DFT-PBEsol run on HfZrAl (P63/mmc) finished: cell volume (6 atoms) = 117.8 Å³, volume per atom = 19.64 Å³
MACE-MPA-0 (machine-learned potential) run on Al2PSb (No. 160) finished: cell volume (hexagonal axes) = 296.6 Å³, number of formula units Z = 3
PET-OMat-S+D3(BJ) (machine-learned potential) run on MoS3SeW (No. 156) finished: cell volume = 217.5 Å³, number of atoms in the cell = 12
DFT-PBEsol run on Pt5Se4 (No. 14) finished: cell volume (18 atoms) = 330.7 Å³
r2SCAN+rVV10 run on I6Na3Y (No. 146) finished: cell volume (hexagonal axes) = 1132 Å³, number of formula units Z = 3, volume per atom = 37.74 Å³
DFT-r2SCAN run on HfZn2Si (P4/mmm) finished: cell volume (4 atoms) = 61.56 Å³
r2SCAN+SOC run on In3PtZr4 (No. 123) finished: cell volume (Z = 1) = 168.1 Å³, volume per atom = 21.01 Å³
DFT-PBE run on Cu2GaInSe4 (No. 82) finished: cell volume = 395.8 Å³, number of atoms in the cell = 16
DFT-PBE run on wurtzite AlAs (No. 186) finished: cell volume = 94.18 Å³, number of atoms in the cell = 4, volume per atom = 23.54 Å³
DFT-r2SCAN run on M'-type ErO4Ta finished: cell volume (12 atoms) = 143.5 Å³
PBEsol+D3(BJ) run on Ca3Cd (Pm-3m) finished: cell volume = 121.7 Å³, number of atoms in the cell = 4
rev-vdW-DF2 run on Co2Si2Zr (No. 139) finished: cell volume = 133.7 Å³, number of atoms in the cell = 10
DFT-PBEsol run on Sc5Sb4Te (I4/m) finished: cell volume = 487.1 Å³, number of formula units Z = 2, volume per atom = 24.35 Å³
PET-OMAD-S (machine-learned potential) run on Al5NbTi2 (No. 139) finished: cell volume = 250.2 Å³, number of formula units Z = 2
DFT-r2SCAN run on Au5EuNaSi3 (No. 99) finished: cell volume (10 atoms) = 198.2 Å³
DFT-HSE06 run on CdIn4P4S (No. 160) finished: cell volume (hexagonal axes, Z = 3) = 770.1 Å³
HSEsol run on GaIr2Ti (No. 225) finished: cell volume = 224.0 Å³, number of atoms in the cell = 16, volume per atom = 14.00 Å³
DFT (LDA) run on Cs2PbClI5 (I4mm) finished: cell volume = 711.8 Å³, number of atoms in the cell = 18
PET-OMAD-S (machine-learned potential) run on Pd2Pt6W (No. 71) finished: cell volume = 267.8 Å³, number of atoms in the cell = 18
PET-MAD-S 1.6 (machine-learned potential) run on F3Na2Rb (No. 71) finished: cell volume = 191.5 Å³, number of formula units Z = 2, volume per atom = 15.96 Å³
DFT-PBEsol run on monoclinic AgCNS finished: cell volume = 551.9 Å³, number of formula units Z = 8
r2SCAN+rVV10 run on MgNa2S4Sn (No. 10) finished: cell volume = 159.8 Å³, number of atoms in the cell = 8, volume per atom = 19.97 Å³
DFT-r2SCAN run on CaNi2Sn (No. 166) finished: cell volume (hexagonal axes, 36 atoms) = 629.3 Å³, volume per atom = 17.48 Å³
DFT (LDA) run on paraelectric ISSb finished: cell volume (12 atoms) = 330.8 Å³, volume per atom = 27.57 Å³